Y₃NiPt₈ in #8 by r²SCAN -> Y 4d PDOS at EF (states/eV/Y atom) 0.42, Ni 3d PDOS at EF (states/eV/Ni atom) 0.83, Pt 5d PDOS at EF (states/eV/Pt atom) 0.42
Na₂SnSe₃ in #12, 119Sn Mössbauer spectroscopy by r2SCAN+rVV10 -> isomeric shift of Sn referred to CaSnO₃ or SnO₂ 1.34 mm/s, quadrupole splitting (QS) at the Sn site 0.06 mm/s, electric field gradient Vzz at Sn -0.74 ×10²¹ V/m², (Vxx − Vyy)/Vzz at the Sn site 0.12
Ba2MgSi2O7 in C2/c, Al on Si's site, in the growth that favours it most by r2SCAN with HSE06 band edges (remark: further charges may be stable) -> formation energy E_f of the defect with charge +1 for a Fermi level at the top of the valence band 1.77 eV, formation energy E_f of the defect with charge 0 for a Fermi level at the top of the valence band 1.60 eV, formation energy E_f of the defect with charge -1 for a Fermi level at the top of the valence band 3.46 eV
Yb(OH)₃ in #148 by r²SCAN -> magnetisation μ0M 0.17 T
LaAg₃Ga in #8 by r²SCAN -> ρλ along the worst axis 25.3 ×10⁻¹⁶ Ω m²
Ti₅VAl₂C₄ in #156 by SevenNet-l3i5 (machine-learned potential) -> shear modulus (VRH average) 82.56 GPa, E_VRH 209.0 GPa, elastic stiffness c11 303.7 GPa, elastic stiffness c12 109.5 GPa, elastic stiffness c13 82.48 GPa, elastic stiffness c33 211.8 GPa
CoNiInSb in #4 by MACE-MPA-0 (machine-learned potential) -> lowest zone-center optical phonon frequency (negative if imaginary) 70.48 cm-1
MoSiO2 in P3m1, at 1 GPa by r2SCAN+rVV10 -> DOS within ~0.2 eV of EF 0.296 states/eV per atom, average Fermi velocity 5.935 10⁵ m/s
SrTiO₃(110) deposited on MgSiN₂(100) by r2SCAN+rVV10 -> W_sep 1.85 J m-2, minimum distance across the interface d_min 1.66 Å, interface dipole Δ -0.556 eV
Cu₂Mn₂O₇ in #43 by r2SCAN+U -> electric field gradient Vzz at Cu -14.7 ×10²¹ V/m², (Vxx − Vyy)/Vzz at the Cu site 0.04, absolute value of eQV_zz/h at the copper nucleus 78.3 MHz, highest NQR transition frequency for Cu 39.2 MHz, electric field gradient Vzz at Mn -2.45 ×10²¹ V/m², (Vxx − Vyy)/Vzz at the Mn site 0.35
Pd2Ag2Al in I4/mmm by r²SCAN -> stiffness coefficient c11 208 GPa, stiffness coefficient c12 82.4 GPa, stiffness coefficient c13 118 GPa, stiffness coefficient c33 163 GPa, stiffness coefficient c44 63.1 GPa, stiffness coefficient c66 39.7 GPa
YInCO in #166 by HSEsol -> theoretical band gap Eg 1.24 eV
amorphous Al₀.₈₉La₀.₁₁O₁.₅ by r2SCAN+rVV10 (remark: a learned potential made the glass) -> harmonic cV at 500 K 0.832 kJ/(kg K), harmonic cV at 600 K 0.874 kJ/(kg K)
TiBrCl in #31 by HSE -> theoretical Eg (direct) 2.72 eV
ordered HgAs₀.₇₅P₁.₂₅ in #1 by r²SCAN -> mean atomic volume 24.7 A^3/atom
Ca₂Au₃In₄Ge₂ in #65 by r²SCAN -> density of states at the Fermi energy including spin-orbit interaction 0.37 per eV per atom
V₆CrFe₂ in #164 by r²SCAN -> magnetisation μ0M 0.13 T, spin polarization P at the Fermi energy 13 %
NbB₃ in #15 by r²SCAN -> CIELAB lightness 79, a* value 0.00, color parameter b* 7, C* (CIELAB color) 7
CsCdNpS₃ in #63 by r2SCAN+rVV10 shifted to the HSE06 gap -> theoretical excess of the optical onset over the energy gap 0.28 eV, direct-transition absorption onset at α = 10 × 10⁴ cm⁻¹ 3.02 eV, α_dir(589 nm) 0.00 per μm, maximum theoretical PV efficiency for a 0.5-micrometer-thick absorber (direct absorption only) 8.8 %
TiAlN in #119, point defect Cr_Ti, site fraction 1/10 by r2SCAN+rVV10 -> DOS within ~0.4 eV of EF 0.450 states/eV per atom, spin polarization around the Fermi energy 0.65 %, net spin magnetization integrated over the cell 0.718 μ_B, maximum site-projected spin moment 2.379 μ_B
Ti₂PtNiSi₂ in #160, +2.4% axial strain in the [11-20] direction by GGA-PBEsol -> mean atomic volume 15.5 A^3/atom
SrBiO(AsO₄) in #2 by r²SCAN -> constant-volume specific heat (Cv, 298 K) 0.345 kJ/(kg K)
Bi₄V₂O₁₁ in #8 by r²SCAN -> powder SHG coefficient 6.28 pm/V, largest nonlinear optical coefficient d with fundamental and second harmonic polarised in the same direction 8.42 pm/V, Miller δ 0.088 pm/V
RbLuSe₂(11-20)/Mg₃BN₃(10-10) heterostructure, fit 2 by r2SCAN+rVV10 with HSE06 band edges -> valence band lineup (RbLuSe₂ measured from Mg₃BN₃) 0.196 eV, conduction band lineup (RbLuSe₂ measured from Mg₃BN₃) 0.272 eV
LaIr₂SnGe in #129 by r²SCAN -> K0 146 GPa
PtPd(11-20) surface in #187, 4.1 Å thick film by EAM (force field) -> surface energy 2.32 J m-2
Mg(BF₄)₂ in #12 by r2SCAN+rVV10 -> stiffness coefficient c11 60.1 GPa, stiffness coefficient c12 23.5 GPa, stiffness coefficient c13 10.0 GPa, stiffness coefficient c22 107 GPa, stiffness coefficient c23 14.4 GPa, stiffness coefficient c33 20.2 GPa
Ti₂Se₃ in #9 by HSE -> maximum absolute site-projected moment within Ti spheres 0.80 μ_B
CuIn₃Sb₂S₂ in #115 by HSE12s -> K0 53 GPa
SrSn₂Br₆·5H₂O in #15 by r2SCAN+rVV10 -> stiffness coefficient c46 -0.7 GPa
CsNi₄As₂ in #194 by r²SCAN -> crystallographic density Dx 6.84 g/cm³, E_hull (compound itself excluded from the hull) 43 meV atom⁻¹, E_coh 3.87 eV atom⁻¹, DOS at EF 0.82 per eV per atom
orthorhombic perovskite ZnGeO₃(001) surface, 5.0 Å thick film by HSE -> surface energy 1.10 J m-2